When Hf6CN5 [C2/m] is calculated with r2SCAN, the unit cell volume is 282.0 Å³, the number of atoms in the cell is 24 and the volume per atom is 11.75 Å³.
When spinel CdCr₂Se₄ [Fd3̄m] is calculated with AM05, the conventional cell volume (56 atoms) is 1225 Å³.
We ran r2SCAN on Ga₂Hf₆Zn [P6̄2m] and found that its unit cell volume is 177.0 Å³ and its number of atoms in the cell is 9.
We ran LDA on LuCuSn [P63mc] and found that its volume of the conventional unit cell is 115.9 Å³ and its number of formula units Z is 2.
We ran r²SCAN+rVV10 on CdFeIn2Cl4 [I-4] and found that its cell volume V (32 atoms) is 799.0 Å³.
We ran PBE on B11 TiAg [P4/nmm] and found that its conventional cell volume (Z = 2) is 70.01 Å³ and its volume per atom is 17.50 Å³.
When Co2InGe2 [P-3m1] is calculated with BLYP, the volume of the unit cell is 84.37 Å³, the number of formula units Z is 1 and the volume per atom is 16.87 Å³.
When MgNiMn2F8 [P2] is calculated with PBE, the volume of the conventional unit cell is 147.4 Å³ and the number of atoms in the cell is 12.
We ran r2SCAN on TaRhPt2 [P4/mmm] and found that its volume of the conventional unit cell (Z = 1) is 60.79 Å³ and its volume per atom is 15.20 Å³.
When P₃Sn [Pmm2] is calculated with r2SCAN, the volume of the conventional unit cell is 77.40 Å³ and the number of formula units Z is 1.
When InNb3O8 [P21/m] is calculated with r2SCAN, the cell volume is 380.4 Å³ and the number of formula units Z is 2.
When CsZr3Bi5 [P6/mmm] is calculated with r²SCAN+rVV10, the unit cell volume is 301.1 Å³ and the number of formula units Z is 1.
When B₂PbS₆Zr [R3̄] is calculated with r2SCAN, the unit cell volume (hexagonal axes) is 666.0 Å³, the number of atoms in the cell is 30 and the volume per atom is 22.20 Å³.
When As₄BaCuHf₂ [Cmcm] is calculated with r2SCAN, the unit cell volume is 730.6 Å³ and the number of atoms in the cell is 32.
We ran SOGGA on Cs₂In₄KO₄Rb [P1] and found that its unit cell volume is 300.4 Å³, its number of formula units Z is 1 and its volume per atom is 25.03 Å³.
When LaLuSbTe [R3m] is calculated with PBEsol, the unit-cell volume (hexagonal axes) is 357.8 Å³ and the number of atoms in the cell is 12.